Computed values

DFT (LDA) gives the scandium aluminum gallium silicide Sc6AlGaSi4 (C2/m, #12) (under biaxial strain of +1.6% in the (001) plane) a near-Fermi-level density of states (DOS, window half-width ≈ 0.4 eV) of 0.595 states/eV per atom.
DFT-r2SCAN predicts that intermetallic Ba3MgIn (Cmcm, #63) has a wavelength of the reflectance dip of 620 nm and a reflectivity at the dip of 50 %.
r2SCAN+rVV10 predicts that F-43m BP(110) with a Fm-3m CdO(100) overlayer has a W_sep of 1.61 J m-2 and a minimum interfacial distance of 1.45 Å.
DFT-r2SCAN predicts that CuNpOP (P4/nmm, #129) has a number of 3p electrons per phosphorus atom in filled states of 3.9, a band center ε_3p − EF of occupied P states of -3.44 eV, a number of 2p electrons per oxygen atom in filled states of 4.6 and a band center ε_2p − EF of occupied O states of -5.20 eV.
r2SCAN+rVV10 predicts that the barium gadolinium sulfide BaGd2S4 (Pnma, #62) has an energy above the convex hull of 0.0 meV atom⁻¹, a cohesive energy per atom of 5.76 eV per atom and a ρ of 5.29 g/cm³. Experiment gives BaGd2S4 (Pnma) a density of 5.19 g/cm³ (CaFe2O4 type, X-ray density).
r2SCAN with HSE06 band edges predicts that Sr on Ag's site in Ag2GaAlO4 (P-3m1) (in equilibrium with the phases into which the crystal would decompose) has a defect formation energy E^f for a mid-gap Fermi level of 3.99 eV.
r2SCAN+rVV10 predicts that the indium gallium plutonium iodide In2GaPuI6 (R3, #146) has an energy above the convex hull of 79 meV atom⁻¹, a cohesive energy per atom of 2.85 eV per atom, a ρ of 5.03 g/cm³ and a formation energy per atom including spin-orbit coupling of -0.753 eV per atom.
DFT-r2SCAN predicts that Ca2Pt3Si (R-3m) has an a-axis resistivity at 300 K of 29 μΩ cm and a ρ (I ∥ c) at 300 K of 14 μΩ cm.
DFT-r2SCAN predicts that O12Rb2RhTe3 (R-3m, #166) has a Curie-Weiss temperature θCW of -18 K.
DFT-r2SCAN gives intermetallic Sc3Zr4Al (Immm, #71) a Sc-3d N(EF) per eV per Sc atom of 0.63, a Zr-4d N(EF) per eV per Zr atom of 0.85 and an Al-3p N(EF) per eV per Al atom of 0.32.
a hydrogen-like model (on r2SCAN+rVV10's band mass) gives sodium at an interstitial site in GaHgSbTe (R3m, #160) (remark: a hydrogen-like estimate) a defect donor level below the conduction band edge of 0.00 eV and a depth of the defect's deepest level from the nearer band edge of 0.00 eV.
DFT-r2SCAN predicts that intermetallic Y3CuAl5 (P-62m, #189) has a number of 4d electrons per yttrium atom in filled states of 2.2, a band center ε_4d − EF of occupied Y states of -2.08 eV, a number of 3d electrons per copper atom in filled states of 9.7, a band center ε_3d − EF of occupied Cu states of -3.74 eV, a number of 3p electrons per aluminum atom in filled states of 2.3 and a band center ε_3p − EF of occupied Al states of -2.75 eV.